{"compound": "Cd6SSe4Te", "space_group": "Cm", "system": "at 4.5 GPa", "method": "PBEsol", "volume [Å³/atom]": 21.5}